Simulation summary

r2SCAN run on CaNi₄In (F4̄3m) finished: interband imaginary permittivity ε″ at 0.5 eV = 71, interband imaginary permittivity ε″ at 0.75 eV = 78, interband imaginary permittivity ε″ at 1 eV = 51, interband imaginary permittivity ε″ at 1.25 eV = 42, interband imaginary permittivity ε″ at 1.5 eV = 33, interband imaginary permittivity ε″ at 2 eV = 13
r2SCAN run on Fe₃Ir (R3̄m) finished: interband imaginary permittivity ε″ at 3 eV = 17, interband imaginary permittivity ε″ at 5 eV = 7.0
r2SCAN run on Heusler ScNi₂Sn finished: interband imaginary permittivity ε″ at 3 eV = 12, interband imaginary permittivity ε″ at 5 eV = 12
r2SCAN run on La₂Cu₃Zn (Fmmm) finished: interband imaginary permittivity ε″ at 0.5 eV = 71, interband imaginary permittivity ε″ at 0.75 eV = 63, interband imaginary permittivity ε″ at 1 eV = 51, interband imaginary permittivity ε″ at 1.25 eV = 37, interband imaginary permittivity ε″ at 1.5 eV = 21, interband imaginary permittivity ε″ at 2 eV = 6.8
r2SCAN run on In₄Ga₄Sn (I4/mmm) finished: interband imaginary permittivity ε″ at 3 eV = 5.5, interband imaginary permittivity ε″ at 5 eV = 1.2
r2SCAN run on Cu₈AlSi₂ (Immm) finished: interband imaginary permittivity ε″ at 3 eV = 11, interband imaginary permittivity ε″ at 5 eV = 7.1
r2SCAN run on ordered LaCu₂Sn₁.₅Ge₀.₅ (P4̄m2) finished: interband imaginary permittivity ε″ at 3 eV = 14, interband imaginary permittivity ε″ at 5 eV = 7.9
r2SCAN run on Pt3Si4 (C2/m) finished: interband imaginary permittivity ε″ at 3 eV = 10, interband imaginary permittivity ε″ at 5 eV = 8.9
r2SCAN run on Hf₂Ir₅Pt (Pbam) finished: interband imaginary permittivity ε″ at 3 eV = 27, interband imaginary permittivity ε″ at 5 eV = 15
r2SCAN run on Er₂Mg₂Ru (I4/mmm) finished: interband imaginary permittivity ε″ at 0.5 eV = 27, interband imaginary permittivity ε″ at 0.75 eV = 21, interband imaginary permittivity ε″ at 1 eV = 25, interband imaginary permittivity ε″ at 1.25 eV = 32, interband imaginary permittivity ε″ at 1.5 eV = 28, interband imaginary permittivity ε″ at 2 eV = 19
r2SCAN run on CsPt2B2 (C2/m) finished: interband imaginary permittivity ε″ at 3 eV = 4.4, interband imaginary permittivity ε″ at 5 eV = 5.2
r2SCAN run on Pr₂Mo₂C₃ (P2₁/c) finished: interband imaginary permittivity ε″ at 3 eV = 13, interband imaginary permittivity ε″ at 5 eV = 11
r2SCAN run on ScGa₂ (P6/mmm) finished: interband imaginary permittivity ε″ at 3 eV = 18, interband imaginary permittivity ε″ at 5 eV = 10
r2SCAN run on Mg₂Pd₃P₂ (C2/m) finished: interband imaginary permittivity ε″ at 3 eV = 9.7, interband imaginary permittivity ε″ at 5 eV = 7.1
r2SCAN run on Y₂Co₂AlSn₃ (Cm) finished: interband imaginary permittivity ε″ at 0.5 eV = 20, interband imaginary permittivity ε″ at 0.75 eV = 18, interband imaginary permittivity ε″ at 1 eV = 22, interband imaginary permittivity ε″ at 1.25 eV = 29, interband imaginary permittivity ε″ at 1.5 eV = 29, interband imaginary permittivity ε″ at 2 eV = 21
r2SCAN run on Y₂Rh₃PtIn₂ (P3m1) finished: interband imaginary permittivity ε″ at 0.5 eV = 76, interband imaginary permittivity ε″ at 0.75 eV = 53, interband imaginary permittivity ε″ at 1 eV = 34, interband imaginary permittivity ε″ at 1.25 eV = 34, interband imaginary permittivity ε″ at 1.5 eV = 28, interband imaginary permittivity ε″ at 2 eV = 19
r²SCAN+rVV10 run on Ba₃AgO (C2/m) finished: interband imaginary permittivity ε″ at 0.5 eV = 32, interband imaginary permittivity ε″ at 0.75 eV = 30, interband imaginary permittivity ε″ at 1 eV = 19, interband imaginary permittivity ε″ at 1.25 eV = 12, interband imaginary permittivity ε″ at 1.5 eV = 11, interband imaginary permittivity ε″ at 2 eV = 5.6
r2SCAN run on CaPd₂Sb (R3̄m) finished: interband imaginary permittivity ε″ at 0.5 eV = 3.6, interband imaginary permittivity ε″ at 0.75 eV = 2.8, interband imaginary permittivity ε″ at 1 eV = 5.7, interband imaginary permittivity ε″ at 1.25 eV = 25, interband imaginary permittivity ε″ at 1.5 eV = 18, interband imaginary permittivity ε″ at 2 eV = 8.0
r2SCAN run on NdRh₂P₂ (P4/nmm) finished: interband imaginary permittivity ε″ at 0.5 eV = 45, interband imaginary permittivity ε″ at 0.75 eV = 34, interband imaginary permittivity ε″ at 1 eV = 22, interband imaginary permittivity ε″ at 1.25 eV = 18, interband imaginary permittivity ε″ at 1.5 eV = 20, interband imaginary permittivity ε″ at 2 eV = 17
r2SCAN run on Ta₂Be (I4/mcm) finished: interband imaginary permittivity ε″ at 3 eV = 15, interband imaginary permittivity ε″ at 5 eV = 12
r2SCAN run on VCo₃Ni₄ (I4/mmm) finished: interband imaginary permittivity ε″ at 3 eV = 18, interband imaginary permittivity ε″ at 5 eV = 4.9
r2SCAN run on Ca5Rh2Zn5 (C2/m) finished: interband imaginary permittivity ε″ at 0.5 eV = 76, interband imaginary permittivity ε″ at 0.75 eV = 47, interband imaginary permittivity ε″ at 1 eV = 27, interband imaginary permittivity ε″ at 1.25 eV = 21, interband imaginary permittivity ε″ at 1.5 eV = 16, interband imaginary permittivity ε″ at 2 eV = 12
r²SCAN+rVV10 run on BaZrZnAs3 (P21/m) finished: interband imaginary permittivity ε″ at 0.5 eV = 27, interband imaginary permittivity ε″ at 0.75 eV = 19, interband imaginary permittivity ε″ at 1 eV = 13, interband imaginary permittivity ε″ at 1.25 eV = 11, interband imaginary permittivity ε″ at 1.5 eV = 10, interband imaginary permittivity ε″ at 2 eV = 8.0
r2SCAN run on Sr2Pd6GaSi (C2/m) finished: interband imaginary permittivity ε″ at 3 eV = 10, interband imaginary permittivity ε″ at 5 eV = 3.9
r2SCAN run on Hf2ZnAl2 (C2/m) finished: interband imaginary permittivity ε″ at 3 eV = 13, interband imaginary permittivity ε″ at 5 eV = 13
r2SCAN run on Hf₆CuAl₂ (P6̄2m) finished: interband imaginary permittivity ε″ at 0.5 eV = 50, interband imaginary permittivity ε″ at 0.75 eV = 26, interband imaginary permittivity ε″ at 1 eV = 18, interband imaginary permittivity ε″ at 1.25 eV = 15, interband imaginary permittivity ε″ at 1.5 eV = 18, interband imaginary permittivity ε″ at 2 eV = 25
r2SCAN run on Sr₂PdAgP₂ (P6̄m2) finished: interband imaginary permittivity ε″ at 0.5 eV = 8.7, interband imaginary permittivity ε″ at 0.75 eV = 16, interband imaginary permittivity ε″ at 1 eV = 10, interband imaginary permittivity ε″ at 1.25 eV = 0.74, interband imaginary permittivity ε″ at 1.5 eV = 0.33, interband imaginary permittivity ε″ at 2 eV = 4.6
r2SCAN run on Ca2Cu4GeP3 (P-4m2) finished: interband imaginary permittivity ε″ at 3 eV = 13, interband imaginary permittivity ε″ at 5 eV = 8.3
r2SCAN run on Cr₂Ir (Fd3̄m) finished: interband imaginary permittivity ε″ at 3 eV = 21, interband imaginary permittivity ε″ at 5 eV = 13
r2SCAN run on W₅Ge₃ (I4/mcm) finished: interband imaginary permittivity ε″ at 3 eV = 20, interband imaginary permittivity ε″ at 5 eV = 12
r2SCAN run on NbV2Sn (P4/mmm) finished: interband imaginary permittivity ε″ at 0.5 eV = 43, interband imaginary permittivity ε″ at 0.75 eV = 26, interband imaginary permittivity ε″ at 1 eV = 33, interband imaginary permittivity ε″ at 1.25 eV = 28, interband imaginary permittivity ε″ at 1.5 eV = 34, interband imaginary permittivity ε″ at 2 eV = 30
r2SCAN run on Ta4Nb5W (P4/mmm) finished: interband imaginary permittivity ε″ at 0.5 eV = 34, interband imaginary permittivity ε″ at 0.75 eV = 13, interband imaginary permittivity ε″ at 1 eV = 8.7, interband imaginary permittivity ε″ at 1.25 eV = 8.9, interband imaginary permittivity ε″ at 1.5 eV = 10, interband imaginary permittivity ε″ at 2 eV = 14